DFT results

Compound  Space group  System  Functional  Remark  Result
NaBaBi  No. 189  calculated at 600 K  r2SCAN+rVV10  -  κL,a 0.83 W m⁻¹ K⁻¹; κL,b 0.83 W m⁻¹ K⁻¹; c-axis lattice thermal conductivity 1.1 W m⁻¹ K⁻¹
V3B4  No. 71  calculated at 600 K  r2SCAN  metallic, and in good metals electrons carry most of the heat; by r2SCAN, their part is 72 W/(m K) at 300 K; the lattice part leaves out scattering by electrons, so may be too high  lattice contribution to the thermal conductivity 42 W m⁻¹ K⁻¹; monoisotopic lattice thermal conductivity 42 W m⁻¹ K⁻¹; phonon thermal conductivity for a grain size of 100 nm 21 W m⁻¹ K⁻¹; lattice thermal diffusivity αL 9.7 mm²/s; heat capacity at constant volume (Cv) 4.29 MJ/(m³ K); anharmonic phonon linewidth as a percentage of phonon frequency (weighted by heat capacity) 1.1
Hg2As3Br  No. 15  calculated at 300 K  r2SCAN+rVV10  -  lattice contribution to the thermal conductivity 1.0 W m⁻¹ K⁻¹; monoisotopic lattice thermal conductivity 1.0 W m⁻¹ K⁻¹; phonon thermal conductivity for a grain size of 100 nm 0.79 W m⁻¹ K⁻¹; lattice thermal diffusivity αL 0.65 mm²/s; heat capacity at constant volume (Cv) 1.56 MJ/(m³ K); anharmonic phonon linewidth as a percentage of phonon frequency (weighted by heat capacity) 2.6
zinc molybdate  No. 14  calculated at 300 K  r2SCAN  -  κL,a 1.8 W m⁻¹ K⁻¹; κL,b 1.4 W m⁻¹ K⁻¹; c-axis lattice thermal conductivity 2.1 W m⁻¹ K⁻¹